DFT results

Q: What does revTPSS give for filled skutterudite PrRu4P12?
A: The cell volume V is 519.5 Å³ and the number of atoms in the cell is 34.

Task: estimate the r2SCAN meta-GGA result for monoclinic Cu2BeGeSe3Te [Cm].
Answer: cell volume V (Z = 2) 345.6 Å³ and volume per atom 21.60 Å³

Task: estimate the r²SCAN+rVV10 result for rhombohedral MgZrN2 [R-3m].
Answer: cell volume V (hexagonal axes, Z = 3) 136.6 Å³ and volume per atom 11.38 Å³

Task: estimate the DFT (PBEsol) result for IrGe2 [Pnnm].
Answer: cell volume V 101.6 Å³ and number of atoms in the cell 6

Q: What does r2SCAN meta-GGA give for trigonal Hf6Ti3C2N6 [P-31m]?
A: The cell volume V (17 atoms) is 200.3 Å³ and the volume per atom is 11.78 Å³.

Task: estimate the DFT (PBEsol) result for HfZrTi2N4 [I4/mmm].
Answer: cell volume V 169.3 Å³ and number of formula units Z 2

Q: What does DFT (PBEsol) give for hexagonal WRu3 [P63/mmc]?
A: The cell volume V is 111.0 Å³ and the number of atoms in the cell is 8.

Q: What does r2SCAN meta-GGA give for orthorhombic dimanganese antimonide [Cmcm]?
A: The cell volume V (12 atoms) is 227.0 Å³.

Task: estimate the DFT (PBEsol) result for tetragonal Mn2Fe5Co [I4mm].
Answer: cell volume V (Z = 2) 172.6 Å³

Task: estimate the SevenNet-0 (machine-learned potential) result for orthorhombic ZrW2TiSi4 [Pmm2].
Answer: cell volume V 126.1 Å³, number of formula units Z 1 and volume per atom 15.76 Å³

Q: What does r2SCAN meta-GGA give for tetragonal Ta9Ni2Os2C7 [I4/mmm]?
A: The cell volume V is 481.6 Å³ and the number of formula units Z is 2.

Task: estimate the PET-OMat-S (machine-learned potential) result for tetragonal MgNd2Ni2 [P4/mbm].
Answer: cell volume V (10 atoms) 218.7 Å³

Q: What does MACE-MPA-0 (machine-learned potential) give for cubic YTiIrZn [F-43m]?
A: The cell volume V is 292.8 Å³, the number of atoms in the cell is 16 and the volume per atom is 18.30 Å³.

Task: estimate the SevenNet-0 (machine-learned potential) result for cubic VPt3 [Pm-3m].
Answer: cell volume V (Z = 1) 60.40 Å³ and volume per atom 15.10 Å³

Task: estimate the r2SCAN meta-GGA result for rhombohedral GaAl3O6 [R-3].
Answer: cell volume V (hexagonal axes) 547.2 Å³ and number of formula units Z 6

Q: What does DFT (PBE) give for orthorhombic U4ZrTi [Pmmm]?
A: The cell volume V is 118.4 Å³, the number of formula units Z is 1 and the volume per atom is 19.74 Å³.

Q: What does r2SCAN meta-GGA give for orthorhombic TaOsSi [Pnma]?
A: The cell volume V (12 atoms) is 177.4 Å³.

Q: What does DFT-LDA give for tetragonal ordered Hf0.5Zr0.5S2 [P-4m2]?
A: The cell volume V is 116.8 Å³, the number of atoms in the cell is 6 and the volume per atom is 19.47 Å³.

Task: estimate the DFT-LDA result for tetragonal germania.
Answer: cell volume V 55.44 Å³ and number of formula units Z 2

Q: What does MACE-MPA-0 (machine-learned potential) give for MgTiO3 [P4mm]?
A: The cell volume V is 65.61 Å³ and the number of atoms in the cell is 5.

Task: estimate the HSE06 hybrid DFT result for monoclinic Zn3PdAg [C2/c].
Answer: cell volume V 302.6 Å³, number of formula units Z 4 and volume per atom 15.13 Å³

Q: What does EAM (force field) give for cubic ZrPd3 [Pm-3m]?
A: The cell volume V (Z = 1) is 68.54 Å³.

Q: What does r2SCAN meta-GGA give for rhombohedral antimony sulfide iodide [R3]?
A: The cell volume V (hexagonal axes) is 1409 Å³ and the number of atoms in the cell is 36.

Q: What does DFT (PBEsol) give for tetragonal MoNiSi2 [P4/nmm]?
A: The cell volume V is 102.5 Å³, the number of formula units Z is 2 and the volume per atom is 12.81 Å³.

Task: estimate the DFT (PBEsol) result for fcc copper.
Answer: cell volume V (4 atoms) 45.12 Å³

Q: What does Stillinger-Weber (force field) give for orthorhombic Hg2ZnSTe2 [Imm2]?
A: The cell volume V is 342.7 Å³ and the number of formula units Z is 2.

Task: estimate the HSE06 hybrid DFT result for tetragonal Sn5Se4Te [I4/mmm].
Answer: cell volume V 565.0 Å³, number of formula units Z 2 and volume per atom 28.25 Å³

Task: estimate the SevenNet-l3i5 (machine-learned potential) result for rock-salt barium sulphide.
Answer: cell volume V 269.3 Å³ and number of atoms in the cell 8

Task: estimate the r2SCAN meta-GGA result for monoclinic Sr4Ca8Mg [C2/m].
Answer: cell volume V (Z = 2) 1179 Å³

Task: estimate the r2SCAN meta-GGA result for monoclinic Sc5Te2 [C2/c].
Answer: cell volume V 703.4 Å³, number of formula units Z 4 and volume per atom 25.12 Å³

Q: What does r2SCAN meta-GGA give for monoclinic SrZnIrO5 [C2/c]?
A: The cell volume V is 417.6 Å³ and the number of atoms in the cell is 32.

Q: What does r²SCAN+D4 give for monoclinic N3S4Br [P21/m]?
A: The cell volume V is 367.8 Å³ and the number of formula units Z is 2.